At the OFR2 level, MoSi2-type Au2Al (I4/mmm) shows a conventional cell volume (6 atoms) of 96.94 Å³.
According to SevenNet-l3i5 (machine-learned potential), double perovskite LiBa2O6I has a conventional cell volume (40 atoms) of 572.0 Å³.
At the PBEsol level, monoclinic tantalum hafnium tungsten carbide (Ta2HfW2C5) (C2/m) shows a conventional cell volume of 217.8 Å³ and a number of atoms in the cell of 20.
At the PBE level, trigonal ZnGeN2 (zinc germanium dinitride) (P3m1) shows a conventional cell volume (4 atoms) of 47.94 Å³.
According to r2SCAN, orthorhombic intermetallic Mg5Sn2 (Ibam) has a conventional cell volume of 645.7 Å³ and a number of formula units Z of 4.
According to WC, orthorhombic ZrSiO4 (zirconium(IV) silicate) (Cmmm) has a conventional cell volume (12 atoms) of 123.5 Å³.
At the r2SCAN level, monoclinic CaPb3Ge2O8 (C2) shows a conventional cell volume of 427.4 Å³ and a number of atoms in the cell of 28.
According to LDA, cubic potassium zirconium tantalum oxide (K2ZrTaO6) (Fm-3m) has a conventional cell volume of 527.8 Å³, a number of formula units Z of 4 and a volume per atom of 13.19 Å³.
According to PBEsol, MgZn4S4Te (R3m) has a conventional cell volume (hexagonal axes) of 645.4 Å³, a number of formula units Z of 3 and a volume per atom of 21.51 Å³.
At the PBE level, wurtzite indium mononitride shows a conventional cell volume (Z = 2) of 64.26 Å³.
At the PBEsol level, monoclinic magnesium zinc cadmium telluride (Mg3ZnCd2Te6) (Cm) shows a conventional cell volume of 784.1 Å³ and a number of atoms in the cell of 24.
According to r2SCAN, orthorhombic intermetallic Nb2MoPt (Immm) has a conventional cell volume (Z = 2) of 133.6 Å³.
At the r2SCAN+rVV10 level, orthorhombic Nd4O4S3 (Amm2) shows a conventional cell volume of 413.2 Å³, a number of atoms in the cell of 22 and a volume per atom of 18.78 Å³.
At the PET-MAD-S 1.6 (machine-learned potential) level, triclinic tantalum niobium tungsten silicide (TaNbW2Si8) (P-1) shows a conventional cell volume of 166.3 Å³ and a number of formula units Z of 1.
According to HSEsol+SOC, ilmenite-type calcium metastannate has a conventional cell volume (hexagonal axes, Z = 6) of 390.7 Å³ and a volume per atom of 13.02 Å³.
According to LDA, hexagonal SiSn (P63mc) has a conventional cell volume of 106.6 Å³, a number of atoms in the cell of 4 and a volume per atom of 26.66 Å³.
At the r2SCAN level, orthorhombic intermetallic Y2NiRh2 (Immm) shows a conventional cell volume of 188.9 Å³ and a number of formula units Z of 2.
At the r2SCAN level, orthorhombic vanadium tungsten silicide (VWSi) (Pnma) shows a conventional cell volume (12 atoms) of 164.0 Å³.
According to PBEsol, B4P3Sb (Amm2) has a conventional cell volume of 208.4 Å³, a number of formula units Z of 2 and a volume per atom of 13.03 Å³.
At the PET-MAD-S 1.6 (machine-learned potential) level, simple hexagonal Si (P6/mmm) shows a conventional cell volume of 14.83 Å³, a number of atoms in the cell of 1 and a volume per atom of 14.83 Å³.
At the r2SCAN level, tetragonal sodium platinum hydride (Na2PtH4) (I4/mmm) shows a conventional cell volume of 157.2 Å³ and a number of atoms in the cell of 14.
At the PBEsol level, fcc palladium shows a conventional cell volume (4 atoms) of 58.25 Å³ and a volume per atom of 14.56 Å³.
At the GAM level, tetragonal intermetallic Pd3FeAg2 (P4/mmm) shows a conventional cell volume (6 atoms) of 99.21 Å³.
At the rev-vdW-DF2 level, rhombohedral barium tin arsenide (BaSn2As2) (R-3m) shows a conventional cell volume (hexagonal axes) of 446.7 Å³ and a number of formula units Z of 3.